Simulation summary

formula; space group; method; net moment [μB per formula unit]
LaCmCl6; P-6; r²SCAN+rVV10; 0.00
CeCmBr6; Amm2; r²SCAN+rVV10; 0.00
K4Cm2(CO3)3F4; C2; r2SCAN meta-GGA; 0.00